| Compound | Symmetry | Functional | Remark | Result |
|---|---|---|---|---|
| CaHgFe4O8 | No. 160 | DFT (PBEsol) | another spin order may be lower | net magnetic moment 7.65 μB/formula unit |
| VCu3 | No. 221 | r2SCAN+SOC | another spin order may be lower | net moment 3.32 μB/formula unit |
| ScVC2 | P-6m2 | r2SCAN meta-GGA | - | magnetic moment 0.00 μB/formula unit |
| SrLaIn4 | No. 187 | r2SCAN meta-GGA | - | total magnetic moment per formula unit 0.00 μB |
| Ba3In2S5Cl2 | Amm2 | r2SCAN+rVV10 | - | net moment per formula unit 0.00 μB |
| YCl2 | No. 194 | r2SCAN+D4 | - | net moment 0.00 μB/formula unit |
| BaSrHfRuO6 | No. 216 | DFT (PBE) | another spin order may be lower | magnetic moment 2.0 μB/formula unit |
| Y2CoTiO6 | No. 14 | r2SCAN meta-GGA | - | net moment per formula unit 0.00 μB |
| La12Ga20O47S | No. 1 | HSE06 hybrid DFT | - | total magnetic moment per formula unit 0.00 μB |
| NaFeO2 | No. 33 | r2SCAN+U | - | net magnetic moment 0.00 μB/formula unit |
| LaIn2Sn | No. 123 | r2SCAN meta-GGA | - | magnetic moment 0.00 μB per formula unit |
| V2Re2OsSi | Cmmm | r2SCAN meta-GGA | - | total magnetic moment per formula unit 0.00 μB |
| FeNiB | No. 69 | DFT (PBEsol) | - | total moment μ_tot 1.66 μB per formula unit |
| LaAu3In4 | No. 123 | r2SCAN meta-GGA | - | total spin moment per formula unit 0.00 μB |
| C36 TaCo2 | No. 194 | DFT (PBEsol) | - | magnetic moment 0.38 μB per formula unit |
| AsOCl3 | No. 62 | r2SCAN+D4 | - | net moment per formula unit 0.00 μB |
| KBF4 | No. 216 | r2SCAN meta-GGA | - | total spin moment 0.00 μB per formula unit |
| Rb24La7VSb16O48 | No. 164 | r2SCAN meta-GGA | the magnetic order is undecided | total spin moment 2.00 μB/formula unit |
| Rb6SrS4 | P63mc | r2SCAN meta-GGA | - | total magnetic moment per formula unit 0.00 μB |
| MgSn(OH)6 | No. 146 | r2SCAN+rVV10 | - | net magnetic moment 0.00 μB/formula unit |
| B2 CoZr | - | r2SCAN+SOC | not the ground state | total moment μ_tot 1.00 μB per formula unit |
| CoNiFe | No. 44 | r2SCAN meta-GGA | - | net moment per formula unit 5.34 μB |
| MgAl2Te4 | Fd-3m | r2SCAN+rVV10 | - | magnetic moment 0.00 μB per formula unit |
| Si3H2 | No. 53 | DFT (PBE) | - | total spin moment per formula unit 0.00 μB |